Calculated properties

r2SCAN+rVV10 gives RbLiPr2S4 in Cmcm an enthalpy of formation of -2.09 eV per atom.

HSE06+SOC gives La₃SbN₂ in Pmmn, No. 59 a carrier concentration n = p in the undoped material at 300 K of 7.1e+16 cm^-3, a carrier concentration n = p in the undoped material at 600 K of 2.1e+18 cm^-3 and a carrier concentration n = p in the undoped material at 900 K of 8.5e+18 cm^-3.

HSE06 gives K₂TlInI₄ in P2/m, No. 10 a theoretical minimum vertical gap between the valence and conduction bands of 3.28 eV, a theoretical band-gap energy (incl. SOC) of 3.07 eV and a theoretical minimum direct band gap with spin-orbit coupling of 3.07 eV.

r2SCAN gives CaCu2GeS4 in I-42m a maximum longitudinal piezoelectric stress coefficient of 0.55 C/m², a maximum longitudinal piezoelectric coefficient d33* of 14.2 pC/N, a highest shear-mode piezoelectric charge coefficient of 49.2 pC/N, an absolute value of the hydrostatic piezoelectric charge coefficient of 0.0 pC/N, a max. longitudinal piezo voltage constant g of 139 mV m/N and a max. coupling kt² of 3.5 %.

r2SCAN+rVV10 gives Rb₂LaPuTe₄ in P2/m, No. 10 an enthalpy of formation of -1.60 eV per atom.

r2SCAN predicts that MgMoIr2 in P4/mmm has an elastic stiffness constant C11 of 435 GPa, an elastic stiffness constant C12 of 87.4 GPa, an elastic stiffness constant C13 of 151 GPa, an elastic stiffness constant C33 of 257 GPa, an elastic stiffness constant C44 of 151 GPa and an elastic stiffness constant C66 of 108 GPa.

r2SCAN predicts that yttrium aluminium monoclinic (Y₄Al₂O₉) has an elastic stiffness constant C11 of 235 GPa, an elastic stiffness constant C12 of 88.5 GPa, an elastic stiffness constant C13 of 99.1 GPa, an elastic stiffness constant C22 of 257 GPa, an elastic stiffness constant C23 of 103 GPa and an elastic stiffness constant C33 of 215 GPa.

r2SCAN+rVV10 predicts that a rhombohedral RbPrSe₂(0001)/rhombohedral RbLaS₂(0001) stack, coincidence cell 2 has an ideal work of separation (W_sep) of 1.14 J m⁻², a shortest distance across the interface of 3.36 angstrom and an interface dipole barrier of 0.0803 eV.

vdW-DF-cx predicts that Sr₂MgH₆ in P3̄m1, No. 164 (+2% uniaxial strain along [11-20], other dimensions held) (remark: doubtful) has a harmonic mean of the directional hole effective masses of 0.505 m_0.

BEEF-vdW predicts that a (101̄0)-oriented NaRhS₂ surface in P3̄m1, No. 164 (9.3 Å film) has a γ_surf of 0.77 J m⁻².

HSE06+BSE predicts that K₃Mg₂F₇ in I4/mmm, No. 139 (-3% biaxial strain in the (001) plane, other dimensions held) has an exciton binding energy (lowest direct state) of 1.990 eV, an excitation energy of the lowest-lying bright excitonic state of 7.680 eV and a refractive index at 589 nm including excitonic effects of 1.477.

r2SCAN predicts that Zr on Sc's site next to a vacancy of Sc in cubic Sc2O3 in Ia-3 has an Eb (Zr_Sc[+] + V_Sc[3-] -> (Zr_Sc–V_Sc)[2-], positive = bound) of 0.97 eV.

PBEsol predicts that InGa₂B₃As₆ in P3m1, No. 156 has an elastic stiffness coefficient c44 of 35.67 GPa, a Poisson's ratio (Hill) of 0.283, a theoretical Vickers hardness (Hv, empirical model) of 6.614 GPa, a longitudinal wave velocity of the polycrystalline aggregate of 5.159 km/s, a shear sound speed (polycrystalline) of 2.836 km/s and an elastic-constant Debye temperature TD of 354.6 K.

r2SCAN gives LaCu₂SnN in Cmcm, No. 63 a modulus of the copper nuclear quadrupole coupling e²Qq/h of 30.0 MHz, a highest Cu NQR frequency of 16.6 MHz, a Vzz(Sn) of -21.2 ×10²¹ V/m², an electric field gradient asymmetry η at the tin nucleus of 0.06, a Vzz(N) of 4.51 ×10²¹ V/m² and an electric field gradient asymmetry η at the nitrogen nucleus of 0.27.

r2SCAN predicts that Li₂CuF₄ in P4₁22, No. 91 has a density of states effective mass for electrons of 35 m_0, an effective density of states in the conduction band at 300 K of 5.2e+21 cm^-3, a gap to the next-higher conduction band in the same spin channel of 0.00 eV, a density-of-states mass md* for holes of 34 m_0, a 300 K effective density of valence-band states NV of 5.1e+21 cm^-3 and a spacing between the uppermost valence band and the next one of like spin of 0.00 eV.

r2SCAN predicts that a (100)-oriented TiFe₄Sn surface in F4̄3m, No. 216 (a half-occupied layer of Sn termination above 2 Fe) has an isotropic part of the surface stress tensor (positive for tension) of 1.4 N/m.

r2SCAN gives HfRhPtAu in I-4m2 an electron occupation of the 5d subshell per hafnium atom of 2.9, an EF-referenced center of mass of the occupied Hf 5d partial DOS of -3.12 eV, an electron occupation of the 4d subshell per rhodium atom of 8.4, an EF-referenced center of mass of the occupied Rh 4d partial DOS of -2.06 eV, an electron occupation of the 5d subshell per platinum atom of 9.0 and an EF-referenced center of mass of the occupied Pt 5d partial DOS of -3.38 eV.

r2SCAN gives Fe₂TiAl in P4/mmm, No. 123 an avg. spin mag. moment per Fe (own + induced) of 1.33 μB.

r2SCAN gives ScZr₂Ni₂ in P4/mbm, No. 127 (remark: metallic, and in good metals electrons carry most of the heat) a bulk-to-shear modulus ratio of 3.41, a vl of 5.10 km/s, a shear-wave speed cs of 2.34 km/s, a mean sound velocity vm of 2.64 km/s, a Debye temperature of 301 K and a minimal lattice thermal conductivity (k_min) of 0.80 W m⁻¹ K⁻¹.

r2SCAN predicts that ordered Cs₀.₂₅K₀.₇₅Au in R3̄m, No. 166 has an electron effective mass m* of 0.27 m_0.

r2SCAN+U+rVV10 gives CuCdBr₄ in P2₁/c, No. 14 a net magnetization of 0.00 μ_B/atom.

r2SCAN+rVV10 gives Immm Sr2PdO3(001) on P63/mmc YSF(0001) an ideal work of separation (W_sep) of 1.21 J m⁻², a shortest distance across the interface of 2.25 angstrom and an interface dipole barrier of -3.27 eV.

r2SCAN+SOC predicts that Zr₂Ni₂AlBi in I4̄2d, No. 122 (remark: The undoped crystal's own electrons and holes change the coefficient by 10 μV/K or more up to 10¹⁹ per cm³ at 600 K and up to 10²⁰ at 900 K, and the second set's often at heavier doping and lower temperature too. Those values, of which some even have their sign reversed, hang on the gap, and on giving electrons and holes the same relaxation time. HSE06 gives these bands a gap of 0.68 eV) has a carrier concentration n = p in the undoped material at 600 K of 5.7e+17 cm^-3 and a carrier concentration n = p in the undoped material at 900 K of 1e+19 cm^-3.

mBJ predicts that LiScNiSi in F4̄3m, No. 216 has an electron effective mass m* of 0.87 m_0.

r2SCAN+rVV10 with HSE06 band edges gives Cr_Mg in ordered Mg₀.₅Cd₀.₅Te in R3m, No. 160 a ZPL position for hole capture by a center of charge -1 of 1.59 eV, a structural relaxation energy after a defect of charge -1 captures a hole of 0.17 eV, a mean phonon energy of the q → q + 1 hole-capture transition with q = -1 of 21 meV, a lower-bound estimate of the Huang–Rhys parameter S for hole trapping in charge state -1 of 7.9, a classical barrier for nonradiative hole capture in charge state -1 of 3.06 eV and a free-to-bound emission peak (radiative hole capture, initial q = -1) of 1.42 eV.

r2SCAN+U predicts that Cr₂(PO₄)₃ in R3̄c, No. 167 has a Vzz(Cr) of -2.71 ×10²¹ V/m², an electric field gradient asymmetry η at the chromium nucleus of 0.01, a modulus of the chromium nuclear quadrupole coupling e²Qq/h of 9.82 MHz, a highest Cr NQR frequency of 4.91 MHz, a Vzz(P) of 0.96 ×10²¹ V/m² and an electric field gradient asymmetry η at the phosphorus nucleus of 0.39.

PBEsol gives Ag7Au in C2/m a D(E) averaged from about 0.2 eV below to about 0.2 eV above EF of 0.244 states/eV per atom, a GH of 36.24 GPa, a polycrystalline Young's modulus (Hill) of 99.20 GPa, a Poisson's ratio (Hill) of 0.369, a longitudinal wave velocity of the polycrystalline aggregate of 3.837 km/s and a shear sound speed (polycrystalline) of 1.749 km/s.

r2SCAN gives neutral Na_Pd in NaLuPd₆O₈ in Pm3̄, No. 200 (32-atom cell, from the pure elements) an E_form of -1.40 eV.

r2SCAN+U predicts that Sr₄Mg₄ZnCo₃(PO₄)₈ in P1, No. 1 has a ρ of 3.93 g/cm3 and an E_compound − E_competing phases of 11 meV per atom.

r2SCAN predicts that Pd3Pt2Ag in P4/mmm has an electron occupation of the 4d subshell per palladium atom of 9.3, an EF-referenced center of mass of the occupied Pd 4d partial DOS of -2.52 eV, an electron occupation of the 5d subshell per platinum atom of 8.9, an EF-referenced center of mass of the occupied Pt 5d partial DOS of -3.06 eV, an electron occupation of the 4d subshell per silver atom of 9.8 and an EF-referenced center of mass of the occupied Ag 4d partial DOS of -4.28 eV.

r2SCAN+rVV10 shifted to the HSE06 gap gives BaSiAs₂ in C2/c, No. 15 a refractive index along the b axis at 589 nm of 3.49, a real part of the refractive index for E ∥ a at 589 nm of 3.49 and a RI (λ = 589 nm, ⊥ ab plane) of 3.53.

PBEsol+U predicts that KLi₄CuO₂Se in P4/mmm, No. 123 has an electron effective mass m* of 0.72 m_0.